Computed values

Q: What does HSE06+D3 give for YLiI2Br2 in P2/m, #10?
A: The unit-cell edge length a is 7.167 Å, the b lattice parameter is 4.186 Å, the lattice parameter c is 7.151 Å, the mass density is 4.078 g/cm3, the mean distance to the closest neighbouring atom is 2.876 Å and the average distance from I to its 3 nearest neighbors is 2.954 Å.

Task: estimate the r²SCAN result for ZnCa3 in Pnma, #62.
Answer: unit-cell edge length a 7.902 Å, b lattice parameter 10.13 Å, lattice parameter c 6.877 Å, mass density 2.240 g/cm3, mean distance to the closest neighbouring atom 3.075 Å and shortest nearest-neighbor distance 3.041 Å
In the lab, ZnCa3 (Re3B type, Cmcm) shows a density of 2.2 g/cm³ (X-ray density, X-ray diffraction).

Q: What does r²SCAN give for Au2Ti in I4/mmm, #139?
A: The unit-cell edge length a is 3.434 Å and the lattice parameter c is 8.586 Å.
When Au2Ti (I4/mmm) is measured, a = 3.419 Å.

Task: estimate the r²SCAN result for a Cd substitutional on In (site 1 of 4) in In4NPAs2 in Pm, #6 (1 in 16).
Answer: unit-cell edge length a 6.734 Å, b lattice parameter 4.014 Å, lattice parameter c 7.100 Å, average distance from the dopant atom to the nearest neighboring atom 2.218 Å and relative variation of the volume per atom -0.352 %